Calculated properties

BaIr in Pnma, no. 62 by OFR2 → volume of the unit cell 237.5 Å³, number of formula units Z 4
Y2VO5 in C2/c, no. 15 by HSE06 → conventional cell volume (64 atoms) 901.8 Å³
CsNaCdO2 in C2/m, no. 12 by r2SCAN+rVV10 → conventional cell volume 369.4 Å³, number of formula units Z 4
Sr3Th2PuN6 in C2/m, no. 12 by r²SCAN → conventional cell volume 425.5 Å³, number of formula units Z 2
zinc-blende boron phosphide by r²SCAN → unit cell volume (Z = 4) 93.51 Å³
In2TeSe in P4/mmm, no. 123 by PBE → unit cell volume 114.5 Å³, number of formula units Z 1, volume per atom 28.63 Å³
Ir2PtNiSi4 in Pm by r²SCAN → conventional cell volume 111.9 Å³, number of atoms in the cell 8, volume per atom 13.99 Å³
Pd3Rh4PtAg4 in Cm by MACE-MPA-0 (machine-learned potential) → unit-cell volume 378.4 Å³, number of atoms in the cell 24, volume per atom 15.77 Å³
FeB-type YNi by HSE06 → unit cell volume 159.5 Å³, number of formula units Z 4, volume per atom 19.94 Å³
V3W2 in Fmmm, no. 69 by HSE06 → cell volume (Z = 4) 281.0 Å³
Sr2Pb4Sb3As in Cm, no. 8 by HSE06 → volume of the unit cell (20 atoms) 684.4 Å³, volume per atom 34.22 Å³
KLiHgTe2 in I-4m2 by N12-SX → cell volume 310.4 Å³, number of atoms in the cell 10